Within MACE-MPA-0 (machine-learned potential), BaPtGaSn₂ in Imm2, no. 44 is found to have a minimum optical phonon frequency ω_min at the Γ point (imaginary modes negative) of 46.86 1/cm. Y2Pd4AlGa3 in Amm2 was studied in DFT-HSE06, where its minimum optical phonon frequency ω_min at the Γ point (imaginary modes negative) equals 53.25 1/cm. ordered Sr₀.₅Ca₀.₅O₂ in C2, no. 5 was studied in DFT-PBEsol, where its minimum optical phonon frequency ω_min at the Γ point (imaginary modes negative) equals 130.9 1/cm, its average high-frequency dielectric constant equals 3.454 and its directionally averaged long-wavelength refractive index equals 1.859. Se₂S in C2, no. 5 was studied in rVV10 (remark: doubtful: it relaxed to a cell whose proportions differ from the given one's by over 8%), where its minimum optical phonon frequency ω_min at the Γ point (imaginary modes negative) equals 117.6 1/cm. Zr₂InC in R3m, no. 160 was studied in DFT-r2SCAN, where its minimum optical phonon frequency ω_min at the Γ point (imaginary modes negative) equals 81.22 1/cm. Al₄Sb₃Se in Pmm2, no. 25 (keeping the Sc₄Sb₃Se lattice) was studied in SevenNet-l3i5 (machine-learned potential), where its minimum optical phonon frequency ω_min at the Γ point (imaginary modes negative) equals -76.47 1/cm. NiAs-type ScTe was studied in DFT-r2SCAN, where its minimum optical phonon frequency ω_min at the Γ point (imaginary modes negative) equals 119.3 1/cm. Within MACE-MPA-0 (machine-learned potential), PdSe₂F in C222₁, no. 20 (uniaxially strained by +2% along [100]) is found to have a minimum optical phonon frequency ω_min at the Γ point (imaginary modes negative) of 40.73 1/cm. In3Ga2B2P7 in R3m was studied in PET-OMat-S (machine-learned potential), where its minimum optical phonon frequency ω_min at the Γ point (imaginary modes negative) equals 39.16 1/cm. Within DFT-PBEsol, BaY₂O₄ in Fd3̄m, no. 227 is found to have a minimum optical phonon frequency ω_min at the Γ point (imaginary modes negative) of 108.0 1/cm, an average high-frequency dielectric constant of 3.986, a directionally averaged long-wavelength refractive index of 1.996 and a birefringence (n_e − n_o) of 0.000. Within SevenNet-0 (machine-learned potential), BaHgF₄ in P4/mmm, no. 123 is found to have a minimum optical phonon frequency ω_min at the Γ point (imaginary modes negative) of -123.4 1/cm. RhAsSe in P2₁3, no. 198 (external pressure of 10 GPa) was studied in DFT-PBEsol, where its minimum optical phonon frequency ω_min at the Γ point (imaginary modes negative) equals 127.5 1/cm.